Calculated properties

| compound | space group | theory | remark | result |
|---|---|---|---|---|
| ordered Ga0.25Al1.75O3 | R-3, no. 148 | r2SCAN | - | mean Bader charge (Ga) 2.01 e; mean Bader charge (Al) 2.59 e; mean Bader charge (O) -1.68 e |
| Sc3VO4Cl4 | Fmm2, no. 42 | r2SCAN+D3(BJ) | - | largest spin moment on one atom 1.633 μB; energy of mixing from ScOCl and VOCl in the Pmmn structure 9.116 meV/atom |
| La2RuCu | Amm2, no. 38 | r2SCAN | metallic, and in good metals electrons carry most of the heat | bulk over shear modulus 4.68; longitudinal sound speed 3.08 km/s; transverse sound speed 1.26 km/s; mean sound speed 1.42 km/s; Debye temperature 147 K; minimum lattice thermal conductivity 0.38 W/(m K) |
| Ta5Mn4Fe | P4/mmm, no. 123 | r2SCAN | - | log moment slope with log volume 2.50; hydrostatic bulk modulus 245 GPa |